Within MACE-MPA-0 (machine-learned potential), Ba₂Y₂LiAg₃ (space group I4mm) is found to have a volume of the conventional unit cell of 473.1 Å³, a number of formula units Z of 2 and a volume per atom of 29.57 Å³.